{"compound": "Fe9Hf2Th", "space_group": "R-3m, No. 166", "method": "phonons alone in PBEsol, with the spins held in order, at 300 K", "electron MFP for e-ph scattering ℓ_e-ph(300 K) [nm]": 2.9, "electron-phonon resistivity ρ_e-ph at room temperature [μΩ cm]": 58.80}